DFT results

## Co5Fe3 (C2)
DFT-r2SCAN results
unit cell volume (16 atoms): 180.8 Å³
volume per atom: 11.30 Å³